DFT results

Compound  Symmetry  Case  Theory  Result
Ba4O12Ru2TaZr  #166  -1% biaxial strain in the (0001) plane  MACE-MPA-0 (machine-learned potential)  strain energy 1.895 meV/atom; avg. in-plane stress (+ = tension) -2.061 GPa
Ti8Ta  I4/mmm  -  r²SCAN  Vzz at the Ta nucleus 1.53 ×10²¹ V/m²; EFG asymmetry parameter η at the Ta site 0.00; absolute value of the nuclear quadrupole coupling constant of tantalum 117 MHz; highest-frequency Ta NQR line 25.1 MHz
RbLi2NbS4  I-42m  -  r²SCAN+rVV10  calculated direct band gap 2.43 eV
La2Sc2Sn2O  I4/mmm  -  r²SCAN  absorptive part of the interband relative permittivity at 3 eV 11; absorptive part of the interband relative permittivity at 5 eV 7.3